Calculated properties

IrAgSn4 [P4/mmm, no. 123]; GGA-PBEsol; cell volume (Z = 1) 137.7 Å³
V2Sb(PO4)3 [C2/c, no. 15]; r2SCAN+U; cell volume (Z = 4) 927.4 Å³
HfZrTi2N4 [Cm]; PET-MAD-S 1.6 (machine-learned potential); cell volume 173.0 Å³; number of atoms in the cell 16
MgPd2P [Pnma, no. 62]; r²SCAN; cell volume 247.4 Å³; number of atoms in the cell 16
BiI3 [C2/m]; r2SCAN+rVV10; cell volume 693.8 Å³; number of atoms in the cell 16
ordered In0.5Al0.5P [P-4m2, no. 115]; PET-MAD-S 1.6 (machine-learned potential); cell volume (4 atoms) 91.87 Å³
BaGaN [P4/nmm, no. 129]; DFT-LDA; cell volume (6 atoms) 123.8 Å³
CsMgInBr2Cl4 [C2, no. 5]; r²SCAN; cell volume 612.9 Å³; number of atoms in the cell 18
RbReO3 [Pm-3m]; GGA-PBEsol; cell volume (5 atoms) 60.25 Å³
Ba3Au2 [R-3, no. 148]; r²SCAN; cell volume (hexagonal axes, 45 atoms) 1715 Å³
VCl2·2H2O [C2/m]; HSE06+D3; cell volume 218.9 Å³; number of atoms in the cell 18
BaNi3O4 [Cmmm, no. 65]; GGA-PBEsol; cell volume (Z = 2) 228.7 Å³
MoNiB2 [Pnma]; GGA-PBEsol; cell volume (16 atoms) 146.0 Å³; volume per atom 9.128 Å³
SrPt5Si [P4/mmm, no. 123]; r²SCAN; cell volume 119.7 Å³; number of atoms in the cell 7
Sn3PbTe4 [Pm-3m]; PET-OMAD-S (machine-learned potential); cell volume (Z = 1) 253.2 Å³; volume per atom 31.65 Å³
LiNb2Te4 [P3m1]; r²SCAN; cell volume (7 atoms) 189.3 Å³
NbN [P63mc, no. 186]; GGA-PBE; cell volume 53.15 Å³; number of formula units Z 2; volume per atom 13.29 Å³
CaCuPtSi2 [I-4m2, no. 119]; r2SCAN+SOC; cell volume 167.1 Å³; number of formula units Z 2; volume per atom 16.71 Å³
anti-CdI2-type Ti2O; SevenNet-0 (machine-learned potential); cell volume 37.00 Å³; number of atoms in the cell 3
V2C [Fd-3m, no. 227]; GFN1-xTB (tight binding); cell volume 522.7 Å³; number of atoms in the cell 48
hcp Pt [P63/mmc, no. 194]; MACE-MPA-0 (machine-learned potential); cell volume (2 atoms) 31.75 Å³
AlB2-type TiB2 [P6/mmm]; HSE; cell volume (Z = 1) 25.18 Å³; volume per atom 8.394 Å³
BaSrAuP [F-43m, no. 216]; HSE; cell volume 459.6 Å³; number of formula units Z 4
ScCo4Si [P-6m2, no. 187]; GGA-PBE; cell volume (6 atoms) 78.22 Å³
Sr7Mn4O13 [P21/c, no. 14]; r2SCAN+U; cell volume 676.8 Å³; number of formula units Z 2
SnGe2SiO8 [P3m1]; GGA-PBEsol; cell volume 259.7 Å³; number of formula units Z 1
Zr2Hf4C5N [C2]; GGA-PBE; cell volume (Z = 2) 302.5 Å³
Gd2Pd2Pt5 [C2/m, no. 12]; r²SCAN; cell volume 645.5 Å³; number of atoms in the cell 36
LaBC [I4mm, no. 107]; r²SCAN; cell volume (Z = 2) 114.1 Å³
Cs2HgPdF6 [I4/mmm]; r²SCAN; cell volume 386.8 Å³; number of atoms in the cell 20
SnF4 [I41/a, no. 88]; r2SCAN+rVV10; cell volume 230.2 Å³; number of formula units Z 4; volume per atom 11.51 Å³
HfTiAg [P4/nmm, no. 129]; MACE-MPA-0 (machine-learned potential); cell volume 113.8 Å³; number of atoms in the cell 6